First-principles data

| Compound | Space group | System | Method | Remark | Result |
|---|---|---|---|---|---|
| (112̄0) 2H-gallium(III) antimonide surface | - | - | r²SCAN+rVV10 | - | surface energy per unit area 0.6 J/m2 |
| Cl2 Cu2 O5 Te2 | P4̄, no. 81 | - | r2SCAN | - | B0 28 GPa |
| Ba2 Ge1 Se2 Te2 | P2₁/m, no. 11 | La substitutional on Ba (LaBa), Wyckoff site 2e at 0.22, 0.25, 0.05, growth conditions giving the lowest defect formation energy | r²SCAN+rVV10 with HSE06 band edges | - | formation energy at the VBM for charge state +1 -0.37 eV |
| HfP2S8 | C2/m | - | r²SCAN+rVV10 shifted to the HSE06 gap | - | b-axis refractive index at 589 nm 2.36; refractive index n at 37° from [100] (λ = 589 nm) 2.56; n (λ = 589 nm, E at 42° to c) 2.83 |
| Cr1 S6 Ti2 Tl2 | P1̄, no. 2 | - | r2SCAN | - | number of 6s electrons per thallium atom in filled states 1.8; VBM-referenced center of mass of the occupied Tl 6s partial DOS -5.47 eV; number of 6p electrons per thallium atom in filled states 0.9; number of 3d electrons per chromium atom in filled states 4.7; VBM-referenced center of mass of the occupied Cr 3d partial DOS -2.85 eV; number of 3d electrons per titanium atom in filled states 2.6 |
| manganese aluminum (MnAl) | Cmcm, no. 63 | - | r2SCAN | - | lowest zone-center optical phonon frequency (negative if imaginary) 96.24 cm-1 |
| At1 Br1 In1 | Cm, no. 8 | - | r²SCAN+rVV10 | - | nearest-neighbour bond length d(In–Br) 2.55 angstrom; nearest-neighbour bond length d(In–At) 2.80 angstrom |
| Ca1 Cr1 Mg2 N4 | Pmn2₁, no. 31 | - | r2SCAN | - | B/G ratio 2.43; compressional wave velocity 7.72 km s⁻¹; shear sound velocity 3.98 km s⁻¹; Debye sound velocity vD 4.45 km s⁻¹; Debye temperature (ΘD) 563 K; κ_min 1.6 W/mK |
| Cd2 S1 Se3 Sn2 | R3m, no. 160 | - | HSE06 | - | enthalpy of formation -0.5 eV per atom |
| As1 Se6 Ti2 | C2/m, no. 12 | - | r²SCAN+rVV10 | - | real part of the dielectric function at 633 nm 5.0; optical dielectric constant (imaginary part, 633 nm) 8.6 |
| RbNa2CuO2 | I4/mmm | on the lattice of CsNa2CuO2 | PBEsol | without LO-TO splitting | highest optical phonon frequency at Γ 606 cm-1 |
| Fe1 P2 Rh1 Sr1 | I4̄m2, no. 119 | - | r2SCAN | - | volume dependence of the magnetic moment, ∂ln m/∂ln V 1.12; bulk modulus (K) 73.1 GPa |
| Ag1 Ca2 O6 W1 | P1, no. 1 | - | HSE06 | - | calculated bandgap 1.9 eV |
| Ag2Ga2Te3S | C2 | - | HSE06 with spin–orbit coupling | - | σ/τ in the direction of maximum conductivity at zero doping and T = 900 K 0.0011 ×10¹⁸ per Ω m s; σ2/τ (undoped, 900 K) 0.00097 ×10¹⁸ per Ω m s; intrinsic conductivity per relaxation time σ/τ at 900 K along the least conductive axis 0.00095 ×10¹⁸ per Ω m s |
| zircon-type scandium orthoarsenate | I4₁/amd, no. 141 | N substitutional on O (NO) | HSE06 | further charges may be stable | charge-state transition level (-/0) referenced to the VBM 2.71 eV; charge-state transition level (-/0) under the CBM 3.29 eV |
| AlB | R3m | - | r2SCAN | - | relative spread of the superconducting gap over the Fermi surface (r2SCAN, with any SOC correction) 69 %; clean-limit London penetration depth 29 nm; r2SCAN superconducting coherence length in the clean limit, including any spin-orbit correction 596 nm; product λ⟨ω²⟩ of EPC constant and mean square phonon frequency in r2SCAN, with any SOC correction 823 meV²; r2SCAN logarithmically averaged phonon energy ħω_log, with the spin-orbit coupling correction if any 28.3 meV |
| Ge1 O9 V3 | Cc, no. 9 | - | r²SCAN+U and HSE06 | signs depend on the cell's orientation | piezoelectric matrix element e11 (stress-charge form) -0.13 C/m²; piezoelectric matrix element e12 (stress-charge form) 0.01 C/m²; piezoelectric matrix element e13 (stress-charge form) -0.02 C/m²; piezoelectric matrix element e15 (stress-charge form) -0.02 C/m²; piezoelectric matrix element e24 (stress-charge form) 0.01 C/m²; piezoelectric matrix element e26 (stress-charge form) 0.04 C/m² |
| Cr₀.₂₅Mo₀.₇₅P₄ | C2/c, no. 15 | random substitutional alloy | r2SCAN | - | enthalpy of formation -0.4 eV per atom |
| Ga1 Nb1 Zn2 | P4/mmm, no. 123 | - | PBEsol | - | lowest zone-center optical phonon frequency (negative if imaginary) 149.9 cm-1 |
| Li2Ba2ZrS5 | C2/m | - | evGW0@r²SCAN | - | calculated smallest direct gap 2.835 eV |
| As1 P1 Ru1 | Pmn2₁, no. 31 | - | r2SCAN | signs depend on the cell's orientation | d15 -0.1 pC/N; d24 0.2 pC/N; d31 -0.6 pC/N; d32 -0.2 pC/N; d33 0.4 pC/N |
| Ga1 Pt1 Sr1 | Pnma, no. 62 | - | r2SCAN | - | density of electronic states at εF 0.77 per eV per atom |
| F6 In1 Pd1 | P1̄, no. 2 | - | PBEsol+DMFT | - | highest long-lived on-site d-electron moment in the paramagnetic (PM) phase 0.892 Bohr magnetons; max. instantaneous d moment 1.152 Bohr magnetons |
| Al3 As2 Ga1 P2 | Pm, no. 6 | - | r2SCAN | - | calculated bandgap 1.8 eV |